First-principles data

Formula; Space group; System; Theory; Result
GaAlIn4N6; Pm, No. 6; uniaxial ε_[100] = +2%, ε⊥ = 0; HSE06; "average nearest-neighbour interatomic distance 2.026 Å; minimum first-shell coordination distance d_min of N 1.912 Å; maximum distance from N to its first-shell neighbors 2.208 Å"
(001) SnAuSb surface; P213, No. 198; d_slab = 13.3 Å; r2SCAN; "average nearest-neighbour interatomic distance 2.690 Å; distance between the top and bottom atomic planes of the slab 11.07 Å; shortest nearest-neighbor distance 2.625 Å"